First-principles data

formula  space group  theory  result
Rb2SOF4  Cmcm  r²SCAN+SOC  energy separation of the spin-split valence bands 0.00 meV; valence-band spin-splitting constant 0.00 eV Å; conduction-band spin splitting 0.00 meV; spin-splitting parameter α of the conduction band 0.00 eV Å
ZnN2H6Se4  P2_1  r²SCAN+SOC  energy separation of the spin-split valence bands 26 meV; conduction-band spin splitting 29 meV; spin-splitting parameter α of the conduction band 0.14 eV Å
K3IF8  I4/mmm  r²SCAN+SOC  energy separation of the spin-split valence bands 0.00 meV; valence-band spin-splitting constant 0.00 eV Å; conduction-band split-off energy 0.99 eV; conduction-band spin splitting 0.00 meV; spin-splitting parameter α of the conduction band 0.00 eV Å
InSeO3F  P-1  r²SCAN+SOC  energy separation of the spin-split valence bands 0.00 meV; valence-band spin-splitting constant 0.00 eV Å; conduction-band spin splitting 0.00 meV; spin-splitting parameter α of the conduction band 0.00 eV Å
Pb6Se5S  C2/m  r²SCAN+SOC  energy separation of the spin-split valence bands 0.00 meV; valence-band spin-splitting constant 0.00 eV Å; conduction-band spin splitting 0.00 meV; spin-splitting parameter α of the conduction band 0.00 eV Å
Pb2CaCs3Cl9  P-3m1  r²SCAN+SOC  energy separation of the spin-split valence bands 0.00 meV; valence-band spin-splitting constant 0.00 eV Å; conduction-band spin splitting 0.00 meV; spin-splitting parameter α of the conduction band 0.00 eV Å
C4H8Br4O2Sn  Pbcn  r²SCAN+SOC  energy separation of the spin-split valence bands 0.00 meV; valence-band spin-splitting constant 0.00 eV Å; conduction-band spin splitting 0.00 meV; spin-splitting parameter α of the conduction band 0.00 eV Å
Cs2NaBi  P63/mmc  r²SCAN+SOC  energy separation of the spin-split valence bands 0.00 meV; valence-band spin-splitting constant 0.00 eV Å; conduction-band spin splitting 0.00 meV; spin-splitting parameter α of the conduction band 0.00 eV Å
ThAg2Rb2S4  C2/m  r²SCAN+SOC  energy separation of the spin-split valence bands 0.00 meV; valence-band spin-splitting constant 0.00 eV Å; conduction-band spin splitting 0.00 meV; spin-splitting parameter α of the conduction band 0.00 eV Å
IrAsSe  Pca2_1  r²SCAN+SOC  energy separation of the spin-split valence bands 61 meV; conduction-band spin splitting 10 meV; spin-splitting parameter α of the conduction band 0.24 eV Å
ZrHfBiO6  Cmm2  r²SCAN+SOC  energy separation of the spin-split valence bands 6 meV; conduction-band spin splitting 0.00 meV
NbTaLi2Se4  P-6m2  r²SCAN+SOC  energy separation of the spin-split valence bands 0.00 meV; conduction-band spin splitting 23 meV